{"compound": "Rh₃Be₂", "space_group": "No. 139", "method": "r²SCAN", "density [g/cm³]": 9.66, "energy above competing phases [meV/atom]": 18, "states at Fermi level [per eV per atom]": 0.83}
{"compound": "CaIn₄I₄Br₂", "space_group": "No. 128", "method": "r²SCAN+rVV10", "density [g/cm³]": 5.07, "cohesive energy [eV/atom]": 2.93}
{"compound": "Ti₃Pt₄", "space_group": "No. 148", "method": "GGA-PBE", "density [g/cm³]": 13.71, "energy above competing phases [meV/atom]": 56, "cohesive energy [eV/atom]": 6.31, "states at Fermi level [per eV per atom]": 0.82}
{"compound": "tetragonal tungsten bronze K₃W₅O₁₅", "method": "r²SCAN", "density [g/cm³]": 7.22, "energy above competing phases [meV/atom]": -8, "cohesive energy [eV/atom]": 6.07, "states at Fermi level [per eV per atom]": 0.25}
{"compound": "YPaRu₂", "space_group": "No. 225", "method": "r²SCAN", "density [g/cm³]": 10.93, "cohesive energy [eV/atom]": 6.16, "states at Fermi level [per eV per atom]": 0.91}
{"compound": "Zn2(NH2)Cl3", "space_group": "C2", "method": "r²SCAN", "density [g/cm³]": 2.98, "cohesive energy [eV/atom]": 3.04}
{"compound": "Sb₂AsTe₂", "space_group": "No. 12", "method": "r²SCAN+rVV10", "density [g/cm³]": 6.25, "energy above competing phases [meV/atom]": 33, "cohesive energy [eV/atom]": 2.79, "states at Fermi level [per eV per atom]": 0.21}
{"compound": "TlTaO3", "space_group": "Pm-3m", "method": "r²SCAN", "density [g/cm³]": 10.88, "energy above competing phases [meV/atom]": 98, "cohesive energy [eV/atom]": 6.09}
{"compound": "LiPbBiF₈", "space_group": "No. 82", "method": "r²SCAN", "density [g/cm³]": 6.39, "energy above competing phases [meV/atom]": 23, "cohesive energy [eV/atom]": 3.73}
{"compound": "Tl2FeAlO4", "space_group": "I-4", "method": "r²SCAN+rVV10", "density [g/cm³]": 7.38, "cohesive energy [eV/atom]": 4.89}
{"compound": "CrPtSb", "space_group": "F-43m", "method": "r²SCAN", "density [g/cm³]": 10.28, "energy above competing phases [meV/atom]": 84, "cohesive energy [eV/atom]": 4.24}
{"compound": "TiVI₆", "space_group": "No. 43", "method": "r²SCAN+rVV10", "density [g/cm³]": 5.12, "cohesive energy [eV/atom]": 3.17}
{"compound": "LiMn₂Al", "space_group": "No. 216", "method": "r²SCAN", "density [g/cm³]": 4.26, "cohesive energy [eV/atom]": 3.08, "states at Fermi level [per eV per atom]": 0.40}
{"compound": "KGdSc4S6", "space_group": "P-3m1", "method": "r²SCAN", "density [g/cm³]": 3.92, "cohesive energy [eV/atom]": 5.33, "states at Fermi level [per eV per atom]": 0.43}
{"compound": "TiMoP4", "space_group": "Cm", "method": "r²SCAN", "density [g/cm³]": 4.93, "cohesive energy [eV/atom]": 4.66, "states at Fermi level [per eV per atom]": 0.046}
{"compound": "Rb2Mn3Cl12", "space_group": "Fmmm", "method": "GGA-PBE", "density [g/cm³]": 2.65, "energy above competing phases [meV/atom]": 94, "cohesive energy [eV/atom]": 2.96, "states at Fermi level [per eV per atom]": 0.11}
{"compound": "Nb2VCoP2", "space_group": "Pmc21", "method": "r²SCAN", "density [g/cm³]": 7.44, "energy above competing phases [meV/atom]": 55, "cohesive energy [eV/atom]": 5.72, "states at Fermi level [per eV per atom]": 0.54}
{"compound": "KPbP", "space_group": "No. 186", "method": "r²SCAN+rVV10", "density [g/cm³]": 5.01, "energy above competing phases [meV/atom]": 5, "cohesive energy [eV/atom]": 2.92}
{"compound": "matteuccite (NaHSO₄·H₂O)", "method": "r²SCAN", "density [g/cm³]": 2.11, "energy above competing phases [meV/atom]": 12, "cohesive energy [eV/atom]": 3.96, "observed": "density = 2.108 g/cm³ (matteuccite, from X-ray cell)"}
{"compound": "NbMoSb", "space_group": "I4/mmm", "method": "r²SCAN", "density [g/cm³]": 8.67, "energy above competing phases [meV/atom]": 153, "cohesive energy [eV/atom]": 4.95, "states at Fermi level [per eV per atom]": 0.56}
{"compound": "Mn₂SiSe₄ olivine", "method": "r²SCAN", "density [g/cm³]": 4.69, "energy above competing phases [meV/atom]": 7, "cohesive energy [eV/atom]": 3.79, "observed": "density = 4.66 g/cm³ (orthorhombic, X-ray density)"}
{"compound": "W₃B₂", "space_group": "No. 65", "method": "r²SCAN", "density [g/cm³]": 16.53, "energy above competing phases [meV/atom]": 22, "states at Fermi level [per eV per atom]": 0.39}
{"compound": "K₂RhF₄", "space_group": "No. 139", "method": "r²SCAN", "density [g/cm³]": 3.63, "energy above competing phases [meV/atom]": 178, "cohesive energy [eV/atom]": 3.86}
{"compound": "manganous oxide (MnO)", "space_group": "No. 59", "method": "r²SCAN+U", "density [g/cm³]": 5.37, "energy above competing phases [meV/atom]": -100, "observed": "MnO (Fm-3m): density = 5.37 g/cm³ (296 K)"}
{"compound": "Pt2OI2", "space_group": "I41/amd", "method": "GGA-PBE", "density [g/cm³]": 8.90, "energy above competing phases [meV/atom]": 242, "cohesive energy [eV/atom]": 3.38, "states at Fermi level [per eV per atom]": 0.32}
{"compound": "barium fluorozirconate (BaZrF₆)", "space_group": "No. 225", "method": "r²SCAN", "density [g/cm³]": 2.89, "energy above competing phases [meV/atom]": 82, "cohesive energy [eV/atom]": 5.70}
{"compound": "SrAl₂SiN₄", "space_group": "No. 7", "method": "r²SCAN", "density [g/cm³]": 3.84, "energy above competing phases [meV/atom]": 272, "cohesive energy [eV/atom]": 5.34}
{"compound": "1T-vanadous chloride", "method": "r²SCAN+rVV10", "density [g/cm³]": 3.20, "energy above competing phases [meV/atom]": -192, "cohesive energy [eV/atom]": 4.29, "observed": "density = 3.09 g/cm³ (hexagonal), cohesive energy = 3.98 eV per atom (heats of formation)"}
{"compound": "CsBaScBr₆", "space_group": "No. 4", "method": "r²SCAN+rVV10", "density [g/cm³]": 4.36, "energy above competing phases [meV/atom]": 9, "cohesive energy [eV/atom]": 4.00}
{"compound": "VIr2Be", "space_group": "Fm-3m", "method": "r²SCAN", "density [g/cm³]": 14.75, "cohesive energy [eV/atom]": 6.23, "states at Fermi level [per eV per atom]": 0.78}
{"compound": "CsSnBrCl₂ perovskite", "space_group": "No. 123", "method": "r²SCAN+rVV10", "density [g/cm³]": 3.79, "energy above competing phases [meV/atom]": 22, "cohesive energy [eV/atom]": 3.25}
{"compound": "Ba₂CaHg₂", "space_group": "No. 127", "method": "r²SCAN+rVV10", "density [g/cm³]": 6.30, "energy above competing phases [meV/atom]": 52, "cohesive energy [eV/atom]": 2.09, "states at Fermi level [per eV per atom]": 0.93}